We ran PET-MAD-S 1.6 (machine-learned potential) on rhombohedral Rb$_3$KZnP$_2$ (#160) and found that its Hill shear modulus is 6.82 GPa, its Young's modulus (Voigt–Reuss–Hill average) is 18.03 GPa, its max. Γ phonon freq. (computed cell) is 417.9 cm⁻¹, its mixing energy relative to K$_4$ZnP$_2$ and Rb$_4$ZnP$_2$ in the R$\bar{3}$m structure is 4.882 meV per atom, its Poisson's ratio (Voigt–Reuss–Hill average) is 0.321 and its polycrystalline longitudinal elastic wave velocity v$_l$ is 3.099 km/s.

When orthorhombic Ba$_5$P$_2$O$_2$ (#46) is calculated with r2SCAN+rVV10 and r2SCAN, the Frohlich constant for electrons is 1.46, the binding energy of the electron polaron is 46 meV, the polaron effective mass m*$_p$ (electron) is 0.49 m₀ and the effective LO phonon energy ħω_LO is 31 meV.

When La2Zn2SbAsO2 (P4mm) is calculated with DFT (r2SCAN), the ω$_{max}$ is 514 cm⁻¹, the highest LO phonon frequency at Γ is 514 cm⁻¹, the average phonon frequency ⟨ω⟩ is 183 cm⁻¹, the Debye temperature from the first moment of the phonon density of states is 350 K, the widest gap in the phonon density of states is 30 cm⁻¹ and the vibrational energy at 0 K is 34.0 meV per atom.

We ran r2SCAN+rVV10 on monoclinic ordered Sr$_{0.5}$Ca$_{0.5}$SbAs (#6) and found that its formation enthalpy is -0.84 eV per atom.

When monoclinic AlIn$_3$NP$_3$ (#8) is calculated with PBE0, the average volume per atom is 21.2 Å^3/atom.

We ran PBEsol+DMFT on trigonal YV$_2$O$_6$ (#162) and found that its largest screened d-shell local moment in the paramagnetic phase is 0.474 μB, its largest instantaneous d-shell moment m$_{inst}$ is 1.482 μB and its effective mass enhancement is 1.813.

We ran DFT (r2SCAN) on orthorhombic Sr$_3$MnN$_3$ (#63) and found that its net spin moment is 0.00 μB per atom.

When rhombohedral PtTe (#166) (at 600 K) is calculated with r2SCAN+rVV10, the phonon frequency below which 50% of the heat is carried is 37 cm⁻¹ and the phonon frequency below which 90% of the heat is carried is 67 cm⁻¹.

We ran DFT (r2SCAN) on monoclinic Cs$_2$Pd(SeO$_3$)$_2$ (#12) and found that its E$_{hull}$ is 52 meV per atom, its cohesive energy E$_c$ is 3.68 eV per atom and its volumetric mass density is 4.36 g/cm^3.

We ran hybrid DFT (HSE06) on the monoclinic TaMo (010) surface (#12) (4.5 Å film) and found that its calculated energy band gap is 0.00 eV.

We ran r2SCAN+rVV10 on monoclinic C$_{14}$H$_8$Cl$_2$CuO$_4$ (#14) and found that its m$_h$* along b is 2.9 m₀ and its hole effective mass along a direction 15° from [10$\bar{1}$] is 11 m₀.

When orthorhombic RbKAuSb (#40) is calculated with r2SCAN+rVV10, the average electron effective mass is 0.41 m₀.